Computed values

La2ZrSe5 (Pnma); r²SCAN+rVV10; nearest neighbours (Zr–Se) 2.69 Å; nearest neighbours (La–Se) 3.02 Å